DFT results

At the EAM (force field) level, TaTiW₂ (P4₂/mmc) shows a cell volume V of 267.3 Å³ and a number of formula units Z of 4. At the DFT (PBEsol) level, SrBiO3 (R3) shows a unit cell volume (hexagonal axes) of 482.1 Å³ and a number of formula units Z of 6. According to PET-OMAD-S (machine-learned potential), Ca₃Cu₂ (Immm) has a cell volume (Z = 2) of 258.7 Å³ and a volume per atom of 25.87 Å³. According to r2SCAN meta-GGA, B4P2AsSb (Amm2) has a unit cell volume of 218.6 Å³ and a number of formula units Z of 2. According to PBEsol+SOC, face-centered cubic zirconium has a cell volume (4 atoms) of 88.93 Å³. According to DFT (PBE), In₃GaSe₄ (I4̄2m) has a conventional cell volume of 445.9 Å³ and a number of atoms in the cell of 16. At the PET-OMat-S (machine-learned potential) level, Hf₄Ga₂S (C2/m) shows a unit cell volume (14 atoms) of 264.3 Å³. According to r2SCAN meta-GGA, LaAuCdP₂ (P3m1) has a conventional cell volume of 113.5 Å³, a number of atoms in the cell of 5 and a volume per atom of 22.70 Å³. At the r2SCAN meta-GGA level, TiPd₃In₂ (P4/mmm) shows a unit cell volume of 101.4 Å³ and a number of formula units Z of 1. According to r2SCAN meta-GGA, Zr₆PdBi₂ (P6̄2m) has a unit-cell volume of 204.8 Å³, a number of formula units Z of 1 and a volume per atom of 22.75 Å³. According to r²SCAN+rVV10, Ag2MgGaTe4 (I-4) has a volume of the unit cell (Z = 2) of 497.9 Å³. At the r2SCAN meta-GGA level, CaMn₄P₂ (Cmmm) shows a unit cell volume of 227.5 Å³ and a number of formula units Z of 2. At the PET-OMat-S (machine-learned potential) level, ZrNi₃Ge₂ (P6₃/mmc) shows a unit cell volume (12 atoms) of 167.3 Å³. According to r²SCAN+U, Ca₄Ni₁₁FeO₁₆ (P1̄) has a cell volume V (Z = 1) of 325.8 Å³. At the DFT (PBE) level, Rh₁₁Co₄Zn (P2/m) shows a unit cell volume of 235.0 Å³ and a number of atoms in the cell of 16. According to DFT-LDA, B2 ScCd (Pm-3m) has a volume of the unit cell (2 atoms) of 40.75 Å³. According to HSE06 hybrid DFT, Cs₃TaSe₄ (I4̄2m) has a volume of the conventional unit cell of 821.8 Å³ and a number of atoms in the cell of 16. According to DFT (PBEsol), antifluorite potassium hexabromoosmate has a volume of the conventional unit cell (36 atoms) of 1063 Å³. At the AM05 level, BaNaN (I4mm) shows a cell volume V of 124.4 Å³ and a number of formula units Z of 2. According to HSE06+D3, Au₂Al₂Se₃S (Pm) has a volume of the conventional unit cell of 202.7 Å³, a number of formula units Z of 1 and a volume per atom of 25.34 Å³. According to optB86b-vdW, H2O (Cmc21) has a unit cell volume (24 atoms) of 238.1 Å³. According to r²SCAN+rVV10, CsTi3O6 (Immm) has a unit cell volume (40 atoms) of 580.4 Å³. At the r²SCAN+rVV10 level, vacancy-ordered double perovskite cesium zirconium bromide shows a unit-cell volume (36 atoms) of 1255 Å³. At the DFT-LDA level, CuSnZnO₃ (P4mm) (remark: doubtful: it relaxed to a cell whose proportions differ from the given one's by over 8%) shows a conventional cell volume (Z = 2) of 155.9 Å³ and a volume per atom of 13.00 Å³. According to SevenNet-0 (machine-learned potential), AgGaSnO4 (I-4) has a cell volume of 237.3 Å³ and a number of atoms in the cell of 14. According to r2SCAN meta-GGA, ThScSi (I4/mmm) has a volume of the unit cell (Z = 4) of 289.3 Å³. According to PET-MAD-S 1.6 (machine-learned potential), TaTiNb4Ge4 (P4/m) has a unit-cell volume (Z = 1) of 165.1 Å³. According to PET-MAD-S 1.6+D3(BJ) (machine-learned potential), Ba₂Ag₂AsSb (P6̄m2) has a cell volume (6 atoms) of 174.9 Å³. According to AM05, rhombohedral perovskite BiAlO₃ has a conventional cell volume (hexagonal axes, 30 atoms) of 329.0 Å³ and a volume per atom of 10.97 Å³. According to r2SCAN meta-GGA, Mg₃ZnO₄ (I4/mmm) has a volume of the unit cell (16 atoms) of 149.9 Å³. At the r²SCAN+rVV10 level, lead chloride iodide (Pnma) shows a unit cell volume of 361.4 Å³ and a number of atoms in the cell of 12. At the vdW-DF2 level, LaTi₂Ir₂ (I4/mmm) shows a unit cell volume (Z = 2) of 215.3 Å³.